Ca2NiSi [Amm2] was studied in DFT-r2SCAN, where its Vzz at the Ni nucleus equals -6.01 ×10²¹ V/m², its Ni quadrupolar asymmetry parameter ηQ equals 0.31, its unsigned quadrupole coupling constant (QCC) of Ni equals 23.5 MHz, its highest-frequency Ni NQR line equals 12.0 MHz, its Vzz at the Si nucleus equals -4.64 ×10²¹ V/m² and its Si quadrupolar asymmetry parameter ηQ equals 0.06.
Within DFT-r2SCAN, P3 Sc2 Ti1 [C2/m] is found to have a Vzz at the Ti nucleus of -0.40 ×10²¹ V/m², a Ti quadrupolar asymmetry parameter ηQ of 0.25, an unsigned quadrupole coupling constant (QCC) of Ti of 2.40 MHz and a highest-frequency Ti NQR line of 0.511 MHz.
Within r2SCAN+rVV10, C12H12Ag2CoN8 [P-421c] is found to have a Vzz at the Ag nucleus of -26.5 ×10²¹ V/m², an Ag quadrupolar asymmetry parameter ηQ of 0.16, a Vzz at the Co nucleus of 1.45 ×10²¹ V/m², a Co quadrupolar asymmetry parameter ηQ of 0.00, an unsigned quadrupole coupling constant (QCC) of Co of 14.7 MHz and a highest-frequency Co NQR line of 3.16 MHz.
Within DFT-r2SCAN, Ca1 Rh6 Se8 [R-3] is found to have a Vzz at the Ca nucleus of -2.79 ×10²¹ V/m², a Ca quadrupolar asymmetry parameter ηQ of 0.00, an unsigned quadrupole coupling constant (QCC) of Ca of 2.75 MHz, a highest-frequency Ca NQR line of 0.590 MHz, a Vzz at the Rh nucleus of 2.04 ×10²¹ V/m² and a Rh quadrupolar asymmetry parameter ηQ of 0.93.
Within DFT-r2SCAN, Cu16 Sr2 Zn1 [R3m] is found to have a Vzz at the Zn nucleus of 1.60 ×10²¹ V/m², a Zn quadrupolar asymmetry parameter ηQ of 0.00, an unsigned quadrupole coupling constant (QCC) of Zn of 4.72 MHz and a highest-frequency Zn NQR line of 1.42 MHz.
Within DFT-r2SCAN, La2 N6 Re2 Th1 [I4/mmm] is found to have a Vzz at the La nucleus of -6.03 ×10²¹ V/m², a La quadrupolar asymmetry parameter ηQ of 0.00, an unsigned quadrupole coupling constant (QCC) of La of 30.0 MHz, a highest-frequency La NQR line of 6.43 MHz, a Vzz at the Th nucleus of 10.8 ×10²¹ V/m² and a Th quadrupolar asymmetry parameter ηQ of 0.00.
Within r2SCAN+rVV10, Au1 Fr1 S2 [Cmcm] is found to have a Vzz at the Fr nucleus of -15.4 ×10²¹ V/m², a Fr quadrupolar asymmetry parameter ηQ of 0.51, a Vzz at the S nucleus of -17.2 ×10²¹ V/m², a S quadrupolar asymmetry parameter ηQ of 0.22, an unsigned quadrupole coupling constant (QCC) of S of 28.8 MHz and a highest-frequency S NQR line of 14.5 MHz.
Within DFT-r2SCAN, Al1 N3 Y4 [P63/mmc] is found to have a Vzz at the Al nucleus of -6.45 ×10²¹ V/m², an Al quadrupolar asymmetry parameter ηQ of 0.00, an unsigned quadrupole coupling constant (QCC) of Al of 22.9 MHz and a highest-frequency Al NQR line of 6.86 MHz.
Cr1 Nb3 W4 [P4/mmm] was studied in DFT-r2SCAN, where its Vzz at the Cr nucleus equals -3.09 ×10²¹ V/m², its Cr quadrupolar asymmetry parameter ηQ equals 0.00, its unsigned quadrupole coupling constant (QCC) of Cr equals 11.2 MHz and its highest-frequency Cr NQR line equals 5.60 MHz.
Cu6 F11 O1 [P1] was studied in DFT-r2SCAN, where its Vzz at the O nucleus equals -16.5 ×10²¹ V/m², its O quadrupolar asymmetry parameter ηQ equals 0.67, its unsigned quadrupole coupling constant (QCC) of O equals 10.2 MHz and its highest-frequency O NQR line equals 2.85 MHz.
As1 Ca1 N1 [P21/m] was studied in DFT-r2SCAN, where its Vzz at the Ca nucleus equals 3.11 ×10²¹ V/m², its Ca quadrupolar asymmetry parameter ηQ equals 0.48, its unsigned quadrupole coupling constant (QCC) of Ca equals 3.07 MHz, its highest-frequency Ca NQR line equals 0.642 MHz, its Vzz at the As nucleus equals -14.7 ×10²¹ V/m² and its As quadrupolar asymmetry parameter ηQ equals 0.38.
Y3Rh2PtSn3 [P-62m] was studied in DFT-r2SCAN, where its Vzz at the Y nucleus equals -2.57 ×10²¹ V/m², its Y quadrupolar asymmetry parameter ηQ equals 0.99, its Vzz at the Rh nucleus equals 18.4 ×10²¹ V/m², its Rh quadrupolar asymmetry parameter ηQ equals 0.00, its Vzz at the Sn nucleus equals -13.2 ×10²¹ V/m² and its Sn quadrupolar asymmetry parameter ηQ equals 0.01.
Ca1 Co1 Ga2 [R-3m] was studied in DFT-r2SCAN, where its Vzz at the Ca nucleus equals -1.09 ×10²¹ V/m², its Ca quadrupolar asymmetry parameter ηQ equals 0.02, its unsigned quadrupole coupling constant (QCC) of Ca equals 1.08 MHz, its highest-frequency Ca NQR line equals 0.231 MHz, its Vzz at the Co nucleus equals 4.37 ×10²¹ V/m² and its Co quadrupolar asymmetry parameter ηQ equals 0.30.
Al5 Sc4 Sr1 [P4/mmm] was studied in DFT-r2SCAN, where its Vzz at the Sr nucleus equals -4.53 ×10²¹ V/m², its Sr quadrupolar asymmetry parameter ηQ equals 0.00, its unsigned quadrupole coupling constant (QCC) of Sr equals 33.4 MHz and its highest-frequency Sr NQR line equals 5.57 MHz.
Within DFT-r2SCAN, ordered Hf0.25Ti0.75As [P3m1] is found to have a Vzz at the Hf nucleus of -7.14 ×10²¹ V/m², a Hf quadrupolar asymmetry parameter ηQ of 0.00, an unsigned quadrupole coupling constant (QCC) of Hf of 582 MHz and a highest-frequency Hf NQR line of 125 MHz.
Co1 Ni1 Pd1 [C2/m] was studied in DFT-r2SCAN, where its Vzz at the Co nucleus equals 2.43 ×10²¹ V/m², its Co quadrupolar asymmetry parameter ηQ equals 0.55, its unsigned quadrupole coupling constant (QCC) of Co equals 24.7 MHz, its highest-frequency Co NQR line equals 5.13 MHz, its Vzz at the Ni nucleus equals -1.64 ×10²¹ V/m² and its Ni quadrupolar asymmetry parameter ηQ equals 0.64.
Within DFT-r2SCAN, Hf1 Si1 Ta2 [Cmcm] is found to have a Vzz at the Hf nucleus of -9.63 ×10²¹ V/m², a Hf quadrupolar asymmetry parameter ηQ of 0.03, an unsigned quadrupole coupling constant (QCC) of Hf of 785 MHz, a highest-frequency Hf NQR line of 168 MHz, a Vzz at the Ta nucleus of 15.7 ×10²¹ V/m² and a Ta quadrupolar asymmetry parameter ηQ of 0.67.
Within r2SCAN+rVV10, Bi2 Ca2 Ra2 S1 [I4/mmm] is found to have a Vzz at the Bi nucleus of -2.62 ×10²¹ V/m², a Bi quadrupolar asymmetry parameter ηQ of 0.00, an unsigned quadrupole coupling constant (QCC) of Bi of 26.7 MHz, a highest-frequency Bi NQR line of 4.46 MHz, a Vzz at the S nucleus of 1.16 ×10²¹ V/m² and a S quadrupolar asymmetry parameter ηQ of 0.00.
Ca2SnGe2 [P4/mbm] was studied in DFT-r2SCAN, where its Vzz at the Ge nucleus equals -11.2 ×10²¹ V/m², its Ge quadrupolar asymmetry parameter ηQ equals 0.34, its unsigned quadrupole coupling constant (QCC) of Ge equals 53.2 MHz and its highest-frequency Ge NQR line equals 8.78 MHz.
L12 hafnium trialuminide was studied in DFT-r2SCAN, where its Vzz at the Hf nucleus equals 0.00 ×10²¹ V/m², its Vzz at the Al nucleus equals 2.22 ×10²¹ V/m², its Al quadrupolar asymmetry parameter ηQ equals 0.00, its unsigned quadrupole coupling constant (QCC) of Al equals 7.88 MHz and its highest-frequency Al NQR line equals 2.36 MHz.
As4 Ca3 Rh2 [C2/m] was studied in DFT-r2SCAN, where its Vzz at the Rh nucleus equals 2.82 ×10²¹ V/m² and its Rh quadrupolar asymmetry parameter ηQ equals 0.42.
Within DFT-r2SCAN, Ba2 Ir1 Sr6 [Fm-3m] is found to have a Vzz at the Ba nucleus of 0.00 ×10²¹ V/m², a Vzz at the Sr nucleus of -3.86 ×10²¹ V/m², a Sr quadrupolar asymmetry parameter ηQ of 0.00, an unsigned quadrupole coupling constant (QCC) of Sr of 28.5 MHz, a highest-frequency Sr NQR line of 4.75 MHz and a Vzz at the Ir nucleus of 0.00 ×10²¹ V/m².
Within DFT-r2SCAN, Nb1 Ta2 Zn1 [P4/mmm] is found to have a Vzz at the Ta nucleus of 4.08 ×10²¹ V/m², a Ta quadrupolar asymmetry parameter ηQ of 0.00, an unsigned quadrupole coupling constant (QCC) of Ta of 313 MHz, a highest-frequency Ta NQR line of 67.0 MHz, a Vzz at the Nb nucleus of 5.07 ×10²¹ V/m² and a Nb quadrupolar asymmetry parameter ηQ of 0.00.
Within r2SCAN+rVV10, Ag1 Al2 Au1 Te4 [I-4] is found to have a Vzz at the Ag nucleus of 2.17 ×10²¹ V/m², an Ag quadrupolar asymmetry parameter ηQ of 0.00, a Vzz at the Te nucleus of -18.1 ×10²¹ V/m² and a Te quadrupolar asymmetry parameter ηQ of 0.59.
Within r2SCAN+U, Na2 O6 Ta1 U1 [P4mm] is found to have a Vzz at the Na nucleus of -0.37 ×10²¹ V/m², a Na quadrupolar asymmetry parameter ηQ of 0.69, an unsigned quadrupole coupling constant (QCC) of Na of 0.923 MHz, a highest-frequency Na NQR line of 0.497 MHz, a Vzz at the Ta nucleus of 21.6 ×10²¹ V/m² and a Ta quadrupolar asymmetry parameter ηQ of 0.00.
Within r2SCAN+rVV10, defect chalcopyrite mercury gallium telluride [I-4] is found to have a Vzz at the Te nucleus of -25.9 ×10²¹ V/m² and a Te quadrupolar asymmetry parameter ηQ of 0.51.
Within r2SCAN+U, Cs1 F6 Fe1 Rb1 [I-4m2] is found to have a Vzz at the Cs nucleus of -0.144 ×10²¹ V/m², a Cs quadrupolar asymmetry parameter ηQ of 0.00, an unsigned quadrupole coupling constant (QCC) of Cs of 0.012 MHz, a highest-frequency Cs NQR line of 0.003 MHz, a Vzz at the Rb nucleus of -0.24 ×10²¹ V/m² and a Rb quadrupolar asymmetry parameter ηQ of 0.00.
Within DFT-r2SCAN, Cl8 Hg1 Na6 [Fm-3m] is found to have a Vzz at the Na nucleus of 0.088 ×10²¹ V/m², a Na quadrupolar asymmetry parameter ηQ of 0.21, an unsigned quadrupole coupling constant (QCC) of Na of 0.222 MHz, a highest-frequency Na NQR line of 0.112 MHz and a Vzz at the Hg nucleus of 0.00 ×10²¹ V/m².
Co5 Mg1 Y12 [Immm] was studied in DFT-r2SCAN, where its Vzz at the Mg nucleus equals 0.20 ×10²¹ V/m², its Mg quadrupolar asymmetry parameter ηQ equals 0.77, its unsigned quadrupole coupling constant (QCC) of Mg equals 0.978 MHz and its highest-frequency Mg NQR line equals 0.268 MHz.
Within DFT-r2SCAN, Cu1 Ni1 Ta1 [P-6m2] is found to have a Vzz at the Ta nucleus of 8.65 ×10²¹ V/m², a Ta quadrupolar asymmetry parameter ηQ of 0.00, an unsigned quadrupole coupling constant (QCC) of Ta of 663 MHz, a highest-frequency Ta NQR line of 142 MHz, a Vzz at the Ni nucleus of 2.30 ×10²¹ V/m² and a Ni quadrupolar asymmetry parameter ηQ of 0.00.
C16H18RuS2 [P-1] was studied in r2SCAN+rVV10, where its Vzz at the Ru nucleus equals -4.20 ×10²¹ V/m², its Ru quadrupolar asymmetry parameter ηQ equals 0.97, its unsigned quadrupole coupling constant (QCC) of Ru equals 46.8 MHz and its highest-frequency Ru NQR line equals 12.4 MHz.
Within r2SCAN+U, Bi2 Ni1 O6 Ru1 [P21/c] is found to have a Vzz at the Bi nucleus of -22.4 ×10²¹ V/m², a Bi quadrupolar asymmetry parameter ηQ of 0.26, an unsigned quadrupole coupling constant (QCC) of Bi of 229 MHz, a highest-frequency Bi NQR line of 37.9 MHz, a Vzz at the Ni nucleus of 3.25 ×10²¹ V/m² and a Ni quadrupolar asymmetry parameter ηQ of 0.22.